{"compound": "sodium azide (NaN3)", "space_group": "No. 166", "method": "DFT-PBEsol", "unit cell volume (hexagonal axes, 12 atoms) [Å³]": 174.8}
{"compound": "rock-salt ScSb", "space_group": "Fm-3m", "method": "DFT-PBEsol", "unit-cell volume [Å³]": 196.0, "number of atoms in the cell": 8}
{"compound": "LaRh", "space_group": "Cmcm", "method": "DFT-r2SCAN", "unit cell volume [Å³]": 189.0, "number of atoms in the cell": 8}
{"compound": "Ga5PAs4", "space_group": "No. 82", "method": "DFT-PBEsol", "unit cell volume [Å³]": 442.1, "number of formula units Z": 2}
{"compound": "stannic oxide (SnO2)", "space_group": "No. 61", "method": "TPSS", "volume of the conventional unit cell [Å³]": 313.8, "number of atoms in the cell": 24, "volume per atom [Å³]": 13.07}
{"compound": "Na2Al2SeS3", "space_group": "No. 5", "method": "PET-MAD-S 1.6 (machine-learned potential)", "conventional cell volume [Å³]": 374.7, "number of formula units Z": 2}
{"compound": "HfMnAs2", "space_group": "No. 164", "method": "DFT-r2SCAN", "volume of the unit cell [Å³]": 76.24, "number of atoms in the cell": 4, "volume per atom [Å³]": 19.06}
{"compound": "sodium lutetium sulfide (NaLuS2)", "space_group": "No. 166", "method": "DFT-HSE06", "conventional cell volume (hexagonal axes, Z = 3) [Å³]": 262.2, "volume per atom [Å³]": 21.85}
{"compound": "Ni2CuSe6", "space_group": "No. 12", "method": "DFT-r2SCAN", "remark": "doubtful: it relaxed to a cell whose proportions differ from the given one's by over 8%", "unit-cell volume [Å³]": 341.3, "number of formula units Z": 2}
{"compound": "body-centered cubic vanadium", "method": "DFT (LDA)", "unit cell volume [Å³]": 25.06, "number of atoms in the cell": 2}
{"compound": "Ag2MnCl5", "space_group": "P1", "method": "DFT-HSE06", "unit cell volume [Å³]": 229.4, "number of formula units Z": 1, "volume per atom [Å³]": 28.68}
{"compound": "Cs2LiCoCl6", "space_group": "No. 164", "method": "r2SCAN+rVV10", "unit-cell volume [Å³]": 253.7, "number of formula units Z": 1}
{"compound": "CaMnGe", "space_group": "No. 189", "method": "DFT-r2SCAN", "cell volume V (Z = 3) [Å³]": 189.1}
{"compound": "Yb3Ag2HgGe3", "space_group": "Amm2", "method": "MACE-MPA-0 (machine-learned potential)", "unit cell volume [Å³]": 395.2, "number of formula units Z": 2}
{"compound": "In3Cu5O4", "space_group": "No. 8", "method": "DFT-PBEsol", "unit cell volume (24 atoms) [Å³]": 372.9}
{"compound": "Fe2GaSb", "space_group": "No. 4", "method": "DFT-PBE", "unit cell volume (Z = 2) [Å³]": 117.2}
{"compound": "BaPtSi4", "space_group": "No. 12", "method": "DFT-r2SCAN", "unit-cell volume [Å³]": 485.3, "number of formula units Z": 4, "volume per atom [Å³]": 20.22}
{"compound": "AgPO3", "space_group": "C2/c", "method": "DFT-r2SCAN", "volume of the conventional unit cell (Z = 8) [Å³]": 522.8, "volume per atom [Å³]": 13.07}
{"compound": "SrCoAl2", "space_group": "No. 63", "method": "DFT-r2SCAN", "cell volume [Å³]": 334.6, "number of formula units Z": 4}
{"compound": "Cu2BeSnTe4", "space_group": "No. 31", "method": "r2SCAN+rVV10", "conventional cell volume [Å³]": 425.0, "number of formula units Z": 2}
{"compound": "CaCuAs", "space_group": "No. 194", "method": "vdW-DF2", "unit-cell volume (6 atoms) [Å³]": 130.9}
{"compound": "Fe5CoSe6", "space_group": "No. 164", "method": "PET-OMat-S (machine-learned potential)", "volume of the conventional unit cell (12 atoms) [Å³]": 197.2, "volume per atom [Å³]": 16.44}
{"compound": "NaAuCl4", "space_group": "No. 14", "method": "PET-OMAD-S+D3(BJ) (machine-learned potential)", "cell volume V (Z = 4) [Å³]": 551.7}
{"compound": "MoCl3", "space_group": "P63/mcm", "method": "r2SCAN+rVV10", "unit cell volume [Å³]": 206.4, "number of formula units Z": 2}